First-principles data

Within r2SCAN, V2Si4O13 [P1] is found to have a unit-cell volume (Z = 1) of 303.1 Å³.
Ni2In-type Mg2Sn [P63/mmc] was studied in PBEsol, where its unit-cell volume (Z = 2) equals 134.5 Å³ and its volume per atom equals 22.42 Å³.
Within PBE+U, Sr4MoCr3O12 [P4/mmm] is found to have a unit-cell volume (Z = 1) of 244.2 Å³ and a volume per atom of 12.21 Å³.
Within PBEsol, MoCo4 [C2/m] is found to have a unit-cell volume of 110.8 Å³, a number of formula units Z of 2 and a volume per atom of 11.08 Å³.